Formula	Space group	Case	Theory	Result	experiment
tetragonal Ba2 Cl1 Cr1 O3	P4/nmm, #129	-	r2SCAN+U	average spin moment per Cr atom including induced moments 3 μB	-
α-manganese molybdate(0 1 0) surface	-	terminated by 2 O (out of 6 O) over Mn, a half layer of Mo, 4 O (out of 6 O) and Mn2Mo2O4, from the bulk band edges	hybrid DFT (HSE06)	surface electron affinity χ 2.98 eV	-
rock-salt CsF	Fm-3m	-	vdW-DF2	incompressibility 24 GPa	bulk modulus 23.89 GPa (NaCl structure, 298 K, from single-crystal elastic constants)
tetragonal Ga3 Hf1 Pt4 Sr2	P-4m2, #115	-	DFT (LDA)	calculated VBM–CBM gap 0.00 eV	-